Computed values

crystal & symmetry & method & shear elastic modulus [GPa] & modulus of elasticity in tension [GPa] & negative ratio of transverse to axial strain & mass density [g/cm³] & bulk modulus under hydrostatic loading [GPa] & A^U \\
\hline
monoclinic ZrTiIr₂Sb₂ & Pm, #6 & r2SCAN & 73.5 & 192 & 0.31 & 10.5 & 166 & 0.02 \\